{"compound": "C16H13NO3", "space_group": "P-1", "method": "r²SCAN+rVV10 shifted to the HSE06 gap", "calculated excess of the optical onset over the energy gap [eV]": 0.06, "optical absorption edge at 10 μm⁻¹ (direct transitions only) [eV]": 2.69, "direct absorption coefficient at 589 nm [per μm]": 0.00, "ideal solar cell efficiency η (thickness L = 0.5 μm, direct absorption) [%]": 8.6}
{"compound": "monoclinic CoAgTeO6", "space_group": "Cc", "method": "r²SCAN+U shifted to the HSE06 gap", "calculated excess of the optical onset over the energy gap [eV]": 0.06, "optical absorption edge at 10 μm⁻¹ (direct transitions only) [eV]": 1.84, "direct absorption coefficient at 589 nm [per μm]": 47, "ideal solar cell efficiency η (thickness L = 0.5 μm, direct absorption) [%]": 26.9}
{"compound": "rhombohedral Ca2SeAt2", "space_group": "R-3m", "method": "r²SCAN shifted to the HSE06 gap + spin-orbit coupling", "calculated excess of the optical onset over the energy gap [eV]": 0.61, "optical absorption edge at 10 μm⁻¹ (direct transitions only) [eV]": 3.43, "direct absorption coefficient at 589 nm [per μm]": 0.00, "ideal solar cell efficiency η (thickness L = 0.5 μm, direct absorption) [%]": 3.1}
{"compound": "rhombohedral RuZn3Rb2F12", "space_group": "R-3m", "method": "r²SCAN shifted to the HSE06 gap", "calculated excess of the optical onset over the energy gap [eV]": 0.03, "optical absorption edge at 10 μm⁻¹ (direct transitions only) [eV]": 4.89, "direct absorption coefficient at 589 nm [per μm]": 0.00, "ideal solar cell efficiency η (thickness L = 0.5 μm, direct absorption) [%]": 2.5}
{"compound": "triclinic C19H18N2", "space_group": "P-1", "method": "r²SCAN+rVV10 shifted to the HSE06 gap", "calculated excess of the optical onset over the energy gap [eV]": 0.02, "optical absorption edge at 10 μm⁻¹ (direct transitions only) [eV]": 3.23, "direct absorption coefficient at 589 nm [per μm]": 0.00, "ideal solar cell efficiency η (thickness L = 0.5 μm, direct absorption) [%]": 2.7}
{"compound": "Na2V3SeS6", "space_group": "Amm2", "method": "r²SCAN shifted to the HSE06 gap", "calculated excess of the optical onset over the energy gap [eV]": 0.23, "optical absorption edge at 10 μm⁻¹ (direct transitions only) [eV]": 1.25, "direct absorption coefficient at 589 nm [per μm]": 33, "ideal solar cell efficiency η (thickness L = 0.5 μm, direct absorption) [%]": 23.8}
{"compound": "CuN3", "space_group": "I41/amd", "method": "r²SCAN+rVV10 shifted to the HSE06 gap", "calculated excess of the optical onset over the energy gap [eV]": 0.04, "optical absorption edge at 10 μm⁻¹ (direct transitions only) [eV]": 2.69, "direct absorption coefficient at 589 nm [per μm]": 1.3, "ideal solar cell efficiency η (thickness L = 0.5 μm, direct absorption) [%]": 19.7}
{"compound": "monoclinic Mo2O13P3", "space_group": "Cc", "method": "r²SCAN+U shifted to the HSE06 gap", "calculated excess of the optical onset over the energy gap [eV]": 0.03, "optical absorption edge at 10 μm⁻¹ (direct transitions only) [eV]": 1.62, "direct absorption coefficient at 589 nm [per μm]": 0.00, "ideal solar cell efficiency η (thickness L = 0.5 μm, direct absorption) [%]": 10.8}
{"compound": "Pb4SnS5", "space_group": "I4/mmm", "method": "r²SCAN+rVV10 shifted to the HSE06 gap", "calculated excess of the optical onset over the energy gap [eV]": 0.04, "optical absorption edge at 10 μm⁻¹ (direct transitions only) [eV]": 1.69, "direct absorption coefficient at 589 nm [per μm]": 25, "ideal solar cell efficiency η (thickness L = 0.5 μm, direct absorption) [%]": 8.5}
{"compound": "tetragonal Fe2SmBaO5", "space_group": "P4/mmm", "method": "r²SCAN+U shifted to the HSE06 gap", "remark": "4f levels left out", "calculated excess of the optical onset over the energy gap [eV]": 0.08}
{"compound": "orthorhombic PdSrO3", "space_group": "C222_1", "method": "r²SCAN shifted to the HSE06 gap", "calculated excess of the optical onset over the energy gap [eV]": 0.18, "optical absorption edge at 10 μm⁻¹ (direct transitions only) [eV]": 2.87, "direct absorption coefficient at 589 nm [per μm]": 0.00, "ideal solar cell efficiency η (thickness L = 0.5 μm, direct absorption) [%]": 8.9}
{"compound": "Cs3USe4", "space_group": "P2/c", "method": "r²SCAN+rVV10 shifted to the HSE06 gap", "calculated excess of the optical onset over the energy gap [eV]": 0.17, "optical absorption edge at 10 μm⁻¹ (direct transitions only) [eV]": 2.49, "direct absorption coefficient at 589 nm [per μm]": 0.77, "ideal solar cell efficiency η (thickness L = 0.5 μm, direct absorption) [%]": 19.4}
{"compound": "Rb3ScPu2S6", "space_group": "C2/m", "method": "r²SCAN+rVV10 shifted to the HSE06 gap", "calculated excess of the optical onset over the energy gap [eV]": 0.05, "optical absorption edge at 10 μm⁻¹ (direct transitions only) [eV]": 3.20, "direct absorption coefficient at 589 nm [per μm]": 0.00, "ideal solar cell efficiency η (thickness L = 0.5 μm, direct absorption) [%]": 11.0}
{"compound": "trigonal PtK2As2Se6", "space_group": "P-3", "method": "r²SCAN+rVV10 shifted to the HSE06 gap", "calculated excess of the optical onset over the energy gap [eV]": 0.43, "optical absorption edge at 10 μm⁻¹ (direct transitions only) [eV]": 2.27, "direct absorption coefficient at 589 nm [per μm]": 9.0, "ideal solar cell efficiency η (thickness L = 0.5 μm, direct absorption) [%]": 19.6}
{"compound": "Cs3RbCd2Sn2", "space_group": "Pm", "method": "r²SCAN shifted to the HSE06 gap", "calculated excess of the optical onset over the energy gap [eV]": 0.10, "optical absorption edge at 10 μm⁻¹ (direct transitions only) [eV]": 1.52, "direct absorption coefficient at 589 nm [per μm]": 39, "ideal solar cell efficiency η (thickness L = 0.5 μm, direct absorption) [%]": 18.9}
{"compound": "Bi2Cu2ZrO4S2", "space_group": "I4/mmm", "method": "r²SCAN shifted to the HSE06 gap + spin-orbit coupling", "calculated excess of the optical onset over the energy gap [eV]": 0.39, "optical absorption edge at 10 μm⁻¹ (direct transitions only) [eV]": 2.06, "direct absorption coefficient at 589 nm [per μm]": 15, "ideal solar cell efficiency η (thickness L = 0.5 μm, direct absorption) [%]": 21.3}
{"compound": "tetragonal Au2BaBr8", "space_group": "I422", "method": "r²SCAN+rVV10 shifted to the HSE06 gap", "calculated excess of the optical onset over the energy gap [eV]": 0.26, "optical absorption edge at 10 μm⁻¹ (direct transitions only) [eV]": 2.29, "direct absorption coefficient at 589 nm [per μm]": 5.3, "ideal solar cell efficiency η (thickness L = 0.5 μm, direct absorption) [%]": 20.3}
{"compound": "MgNi4CoO8", "space_group": "P-1", "method": "r²SCAN+U shifted to the HSE06 gap", "calculated excess of the optical onset over the energy gap [eV]": 0.44, "optical absorption edge at 10 μm⁻¹ (direct transitions only) [eV]": 2.89, "direct absorption coefficient at 589 nm [per μm]": 0.00, "ideal solar cell efficiency η (thickness L = 0.5 μm, direct absorption) [%]": 9.3}
{"compound": "La3AlTiS7", "space_group": "P63", "method": "r²SCAN shifted to the HSE06 gap", "calculated excess of the optical onset over the energy gap [eV]": 0.05, "optical absorption edge at 10 μm⁻¹ (direct transitions only) [eV]": 1.30, "direct absorption coefficient at 589 nm [per μm]": 0.36, "ideal solar cell efficiency η (thickness L = 0.5 μm, direct absorption) [%]": 25.9}
{"compound": "monoclinic PaNa3Ge2Se6", "space_group": "C2/m", "method": "r²SCAN+rVV10 shifted to the HSE06 gap", "calculated excess of the optical onset over the energy gap [eV]": 0.34, "optical absorption edge at 10 μm⁻¹ (direct transitions only) [eV]": 2.68, "direct absorption coefficient at 589 nm [per μm]": 0.054, "ideal solar cell efficiency η (thickness L = 0.5 μm, direct absorption) [%]": 14.1}
{"compound": "orthorhombic ZrBi2S5", "space_group": "Cmcm", "method": "r²SCAN+rVV10 shifted to the HSE06 gap", "calculated excess of the optical onset over the energy gap [eV]": 0.39, "optical absorption edge at 10 μm⁻¹ (direct transitions only) [eV]": 2.39, "direct absorption coefficient at 589 nm [per μm]": 0.16, "ideal solar cell efficiency η (thickness L = 0.5 μm, direct absorption) [%]": 15.4}
{"compound": "hexagonal SrBaAsH", "space_group": "P6_3mc", "method": "r²SCAN+rVV10 shifted to the HSE06 gap", "calculated excess of the optical onset over the energy gap [eV]": 0.18, "optical absorption edge at 10 μm⁻¹ (direct transitions only) [eV]": 2.77, "direct absorption coefficient at 589 nm [per μm]": 0.00, "ideal solar cell efficiency η (thickness L = 0.5 μm, direct absorption) [%]": 9.0}
{"compound": "MgHg2CdTe4", "space_group": "I-42m", "method": "r²SCAN+rVV10 shifted to the HSE06 gap", "calculated excess of the optical onset over the energy gap [eV]": 0.04, "optical absorption edge at 10 μm⁻¹ (direct transitions only) [eV]": 2.27, "direct absorption coefficient at 589 nm [per μm]": 7.3, "ideal solar cell efficiency η (thickness L = 0.5 μm, direct absorption) [%]": 31.3}